formula	space group	system	functional	remark	result
Hf2Rh5Ir	Pbam, No. 55	-	DFT (r2SCAN)	-	wavelength at the reflectance minimum 510 nm; dip reflectivity R_dip 37 %
CaAuGe	Imm2, No. 44	-	DFT (r2SCAN)	-	unscreened free-carrier plasma energy ħω_p 3.42 eV; lowest bare plasma energy over all polarisations 3.18 eV; lowest plasmon excitation energy 11.96 eV; opaque-surface solar absorptance α_sol 52 %; VLT (10 nm film) 21 %; hyperbolic bandwidth 0.00 eV
Nb5Se4(110) [I4/m] contact on calcium fluoride (111) [Fm-3m], coincidence cell 2	-	-	r²SCAN+rVV10 with HSE06 band edges	this method failed a lab check: a barrier's change between two metals on one substrate	barrier height ΦBn 2.69 eV; barrier height ΦBp 6.80 eV
Rb3ThCl7	Cm, No. 8	-	r²SCAN+rVV10	-	centroid of the occupied Cl 3p PDOS (E_VBM = 0) -1.50 eV
MnPd4Te	I4/mmm	double counting: fixed, bands: r2scan, kelvin: 600	r²SCAN+DMFT at 600 K with a fixed double counting	-	magnetic-ion share of the DMFT DOS at the gap edge where that share is smaller (0 if gapless or if a wide band sets the gap) 0.00 %; mean persistent Mn moment (DMFT) 4.10 μ_B
V2Ga5 on aluminum antimonide (110)	-	-	DFT (r2SCAN)	-	specific interface energy γi 1.53 J m-2
monoclinic potassium hexachlorotellurate(IV)	-	-	r²SCAN and r²SCAN+rVV10	-	clamped-ion dielectric permittivity ε(∞) 3.23; ionic dielectric constant 3.52; optical refractive index 1.80; birefringence Δn 0.007; sub-bandgap reflectance 0.081; high-frequency polarizability α∞ 26.0 Å³ per formula unit
Fr2Cu3NiF10	P-1	-	r²SCAN+U	-	m*_DOS (electrons) 4.9 m0; effective DOS Nc (T = 300 K) 2.7e+20 per cm³; energy difference from the first conduction band to the next with the same spin 0.12 eV; opposite-spin CB edge relative to the overall CB minimum 2.55 eV; valence-band hole effective mass 11 m0; hole DOS mass mdh 7.8 m0
BaIn2O4	P2_1/c, No. 14	O(i) defect, Δμ at the growth limit of lowest defect ΔHf	r²SCAN with HSE06 band edges	further charges may be stable	formation energy (EF = Eg/2) 1.71 eV
Co2FeRuS5	I-4m2, No. 119	-	r²SCAN+rVV10	-	ΔHf -0.49 eV per atom
La2Mg4CoPt	Amm2, No. 38	-	DFT (r2SCAN)	-	total magnetic moment per atom 0.16 μB/atom
La2ZrAu3Al4	P-4m2	-	DFT (r2SCAN)	-	Au 5d orbital occupancy per atom 9.5; barycentre of the filled part of the Au 5d band referenced to the Fermi energy -5.34 eV; Al 3p orbital occupancy per atom 2.3; barycentre of the filled part of the Al 3p band referenced to the Fermi energy -2.56 eV
V3SeBr7	Cm, No. 8	-	hybrid DFT (HSE06)	-	calculated energy gap 2.03 eV
Pb2MgSnTe4	P4mm, No. 99	-	DFT (PBEsol)	-	Voigt–Reuss–Hill shear modulus 26.65 GPa; Young's modulus (Voigt–Reuss–Hill average) 66.92 GPa; elastic tensor component C11 79.96 GPa; elastic tensor component C12 47.38 GPa; elastic tensor component C13 8.38 GPa; elastic tensor component C33 122.3 GPa
KBaYSi2O7	P21/c	Ba on K's site	r²SCAN with HSE06 band edges	further charges may be stable	ZPL position for hole capture by a center of charge 0 5.69 eV; E_rel (h⁺ capture at q = 0) 0.89 eV; mean phonon energy ħω for hole capture at q = 0 50 meV; lower limit on the Huang–Rhys factor for hole capture by a center of charge 0 17.9; classical barrier ΔEb for non-radiative hole capture in the 0 charge state 6.46 eV; free-to-bound emission peak (radiative hole capture, initial q = 0) 4.80 eV
CeTbSe2S	Cmcm	-	r²SCAN+rVV10	-	volume per atom 25.9 Å³/atom
manganese titanate (10-14) [R-3] with a silicon carbide (110) [F-43m] overlayer	-	-	r²SCAN+rVV10	-	work of separation 2.97 J m-2; d_min (film–substrate) 1.67 Å; interfacial dipole shift 1.08 eV
ScZn8	I4/mmm, No. 139	-	DFT (r2SCAN)	-	imaginary part of the interband dielectric function at 0.5 eV 55; imaginary part of the interband dielectric function at 0.75 eV 70; imaginary part of the interband dielectric function at 1 eV 81; imaginary part of the interband dielectric function at 1.25 eV 65; imaginary part of the interband dielectric function at 1.5 eV 52; imaginary part of the interband dielectric function at 2 eV 26
SrPuBr6	R-3, No. 148	-	r²SCAN+U	-	average Bader volume of Sr 20.3 Å³; average Bader volume of Pu 19.3 Å³; average Bader volume of Br 41.3 Å³
SrTiPd6	P4/mmm	neutral Pd vacancy (next to 8 Pd and 4 Sr), 32-atom cell	r²SCAN+SOC	-	D(E) averaged from about 0.4 eV below to about 0.4 eV above EF 0.532 states/eV per atom
amorphous hafnium oxide–crystalline Mo3WC4 interface, with 7 O/nm² at the interface	-	-	DFT (r2SCAN)	a learned potential made the glass	work function Φ of the detached electrode 5.843 eV
ZrNb2Ti3Ge2Si	Amm2, No. 38	-	hybrid DFT (HSE06)	-	D(E) averaged from about 0.2 eV below to about 0.2 eV above EF 0.209 states/eV per atom
Y2Pt3AlSi4	P-4m2, No. 115	-	DFT (r2SCAN)	-	K0 151 GPa
palladium diselenide	R-3m, No. 166	-	r²SCAN+rVV10	-	average Bader volume of Pd 15.5 Å³; average Bader volume of Se 23.7 Å³